Computed values

compound & symmetry & case & functional & remark & result & experimental value \\
\hline
Lu3O4Cl & P4/mmm & - & r²SCAN & - & ΔHf -3.45 eV atom⁻¹ & - \\
O5Pb3Ti & P1 & - & HSE06 & - & computed minimum direct band gap 3.55 eV & - \\
magnesium tetraphosphide (MgP4) & P21/c & - & r2SCAN+rVV10 & - & computed VBM–CBM gap 0.70 eV & - \\
CuLiS & P-43m & - & HSE06 & - & net magnetic moment μ 0.00 Bohr magnetons per atom & - \\
Na3As-type sodium antimonide & - & - & PBEsol & - & lowest Γ-point phonon frequency excluding acoustic modes (imaginary reported as negative) 45.09 cm⁻¹ & - \\
Ga2InN4Sc & P4mm & - & WC & - & computed VBM–CBM gap 0.68 eV & - \\
BBeLiO3 & P-6 & - & HSE06 & - & computed VBM–CBM gap 6.12 eV & - \\
Br5Cs2La & Pnma & - & HSEsol & - & net magnetic moment μ 0.00 Bohr magnetons per atom & - \\
AlGaNP(11-20) surface & R3m & 3.5 Å thick layer & HSEsol & - & surface electron affinity 3.13 eV & - \\
NiPtS2 & P42/m & - & r²SCAN & - & net magnetic moment μ 0.00 Bohr magnetons per atom & - \\
Ba2AgO2Cl & P-6m2 & - & r2SCAN+rVV10 & - & net magnetic moment μ 0.00 Bohr magnetons per atom & - \\
Nb2InC MAX phase & P63/mmc & - & r²SCAN & - & crystallographic density Dx 8.21 g/cc; cohesive energy 6.24 eV atom⁻¹; N(EF) 0.42 per eV per atom & density 8.3 g/cm³ \\
cubic perovskite BaNbO3 & - & - & PBEsol with the coupling to phonons & - & Sommerfeld coefficient 3.34 mJ/(mol K²) & - \\
CuNRa(100) surface & P42/mmc & differently terminated & r2SCAN+rVV10 & - & surface energy γ 0.97 J/m^2 & - \\
ordered ZrSe0.75S0.25 & Pm-3m & - & r²SCAN & - & bulk modulus B 121 GPa & - \\
ClLiMgS & P4/mmm & - & time-dependent LDA & - & TDDFT principal electron energy-loss peak position 17.5 eV & - \\
CdCsMg & I-42m & - & r²SCAN & - & mean atomic volume 41.8 Å³/atom & - \\
CaNiSi3 & I4mm & - & PBEsol & - & electrical resistivity at 300 K 17.0 μΩ-cm & - \\
1T-tin disulfide & - & ε_biax = -1.5% in the (0001) plane & PBE+D3 & - & conduction-band effective mass 0.42 m_e & - \\
K7NaO4 & P-43m & - & PBEsol & - & mean atomic volume 20.5 Å³/atom & - \\
α-beryllium sulfate & - & - & PBEsol & - & bulk modulus B 32 GPa & - \\
InSn3 & I4/mmm & - & r2SCAN+rVV10 & doubtful: it includes the strain energy of another functional's geometry & mixing energy relative to In and Sn in the I4/mmm structure 1.330 meV/atom & - \\
CsLuO2 & P63/mmc & - & HSE06 & - & mean atomic volume 17.7 Å³/atom & - \\
ordered ZnS0.5Se0.5 & P-4m2 & ε_biax = +1.5% in the (001) plane & PBEsol & - & single-crystal elastic constant C33 88.85 GPa; single-crystal elastic constant C44 43.19 GPa; energy difference ΔE with respect to the unstrained lattice 2.021 meV/atom; mean in-plane stress σ∥ (positive = tensile) 1.193 GPa; Voigt-Reuss-Hill Poisson ratio ν_VRH 0.302; polycrystalline longitudinal elastic wave velocity vl 4.793 km s⁻¹ & - \\
Ag2LuSi2 & I4/mmm & - & r²SCAN & - & computed VBM–CBM gap 0.00 eV & - \\
PtSbSr & P-6m2 & - & r²SCAN & - & r2SCAN plasma frequency 4.79 eV; r2SCAN resistivity of a square wire of width 8 nm at room temperature 28.6 μΩ-cm; r2SCAN electron-phonon resistivity at 77 K in the Ziman approximation 5.64 μΩ-cm; temperature coefficient of the phonon-limited resistivity at room temperature in r2SCAN 0.34 % per K; r2SCAN Drude scattering time τ at room temperature 8.3 fs; ρ_max/ρ_min over crystal directions in r2SCAN 5.68 & - \\
Cs2AlF5 & P4/mmm & - & r²SCAN & - & crystallographic density Dx 3.86 g/cc; energy relative to competing phases -5 meV/atom; cohesive energy 4.68 eV atom⁻¹ & - \\
ZrTa2C3 & P-3m1 & - & PBEsol & - & electrical resistivity at 300 K 17.1 μΩ-cm & - \\
BaPbS2 & R-3m & - & r2SCAN+rVV10 & - & mean atomic volume 29.4 Å³/atom & - \\
HoNiC2 & Amm2 & - & PBE & - & bulk modulus B 161 GPa & - \\
HNa2SbSr & P4/mbm & - & HSE06 & - & net magnetic moment μ 0.00 Bohr magnetons per atom & - \\
CGd2Re2Si2 & C2/m & - & r²SCAN & - & maximum on-site magnetic moment 7.01 μB; net magnetization 0.00 T; abs(P(EF)) 0.0 %; energy by which FM order is favored over the best competing order -1 meV per magnetic atom & - \\